hexagonal NaAlBiH (sodium aluminum bismuth hydride) [P63mc] | WC | unit cell volume: 188.1 Å³ | number of formula units Z: 2 | volume per atom: 23.52 Å³
monoclinic Ba-Mg-Bi compound Ba2Mg2Bi3 [C2/m] | r2SCAN+rVV10 | unit cell volume (Z = 4): 1001 Å³
tetragonal Ag2CdSiSe4 [I-42m] | HSEsol | unit cell volume (Z = 2): 398.6 Å³ | volume per atom: 24.91 Å³
ScMn2In4 [I4/mmm] | r²SCAN | unit cell volume (14 atoms): 289.2 Å³
tetragonal Mg2HgSeTe2 [I-4m2] | PBEsol | unit cell volume (12 atoms): 374.1 Å³ | volume per atom: 31.17 Å³
Ag3AsO4 [R3c] | r²SCAN | unit cell volume (hexagonal axes): 694.6 Å³ | number of atoms in the cell: 48
hexagonal Ca2GaGe3 (calcium gallium germanide) [P63mc] | r²SCAN | unit cell volume: 274.7 Å³ | number of formula units Z: 2
Hg2Mg2S3Te [P4mm] | PBEsol | unit cell volume: 176.3 Å³ | number of formula units Z: 1
TlCaCuCl4 [P21/m] | r2SCAN+rVV10 | unit cell volume (Z = 2): 343.8 Å³
monoclinic La-Pd-Zn compound La3PdZn [C2/m] | PBEsol | unit cell volume (Z = 4): 520.8 Å³
cubic Re-Ni-Sn compound ReNiSn [F-43m] | PBEsol | unit cell volume: 200.0 Å³ | number of formula units Z: 4
monoclinic InGaAl8N4P6 [Cm] | PBEsol | unit cell volume: 667.8 Å³ | number of formula units Z: 2